- WC-type molybdenum mononitride: r2SCAN meta-GGA crystallographic density Dx 9.06 g/cm3, energy relative to the most stable decomposition products 140 meV atom⁻¹, cohesive energy per atom 5.62 eV/atom, N(EF) 0.53 per eV per atom [experiment: MoN (phase not stated): density 9180 kg/m³]
- Li2MnS2 (space group Fdd2): r2SCAN meta-GGA crystallographic density Dx 2.42 g/cm3, energy relative to the most stable decomposition products 27 meV atom⁻¹, cohesive energy per atom 3.79 eV/atom
- elpasolite-type Cs2NaAlF6: DFT (PBE) crystallographic density Dx 4.25 g/cm3, energy relative to the most stable decomposition products 16 meV atom⁻¹, cohesive energy per atom 4.42 eV/atom
- alpha-phosphorus(V) nitride (space group C2/c): r2SCAN meta-GGA crystallographic density Dx 2.74 g/cm3, energy relative to the most stable decomposition products -158 meV atom⁻¹, cohesive energy per atom 4.68 eV/atom [experiment: P3N5 (γ, Imm2): density 3.65 g/cm³]